C18H28F6O6Zn (P-1) by r2SCAN+rVV10 => hole mass mh at 7 degrees from [111̄] 8.2 m_e, hole band mass in a direction inclined at 24° to [100] 38 m_e
MgFeTeO6 (P312) by r2SCAN+U => mh* (ab plane) 8.0 m_e, m*h,∥c 14 m_e